First-principles data

lanthanum niobium oxide La3NbO7 in Cmcm by PBE → cell volume V (44 atoms) 669.0 Å³, volume per atom 15.21 Å³
Ta3Sn in P63/mmc by PET-OMAD-S (machine-learned potential) → cell volume V 147.0 Å³, number of formula units Z 2
hafnium germanide Hf3Ge2 in P4/mbm by PET-MAD-S 1.6 (machine-learned potential) → cell volume V (10 atoms) 186.6 Å³, volume per atom 18.66 Å³
TiPtRhZn intermetallic in I-4m2 by MACE-MPA-0 (machine-learned potential) → cell volume V (8 atoms) 117.2 Å³
NiSbAs in Pbca by r2SCAN → cell volume V (Z = 8) 440.9 Å³
PdC10N2H10Cl6 in P-1 by r2SCAN+rVV10 → cell volume V (Z = 1) 387.4 Å³
Fe2IrPdNi4 intermetallic in Pmmm by PET-OMat-S (machine-learned potential) → cell volume V (Z = 1) 97.80 Å³
TiV2NbSi8 in Pmm2 by r2SCAN → cell volume V 164.7 Å³, number of atoms in the cell 12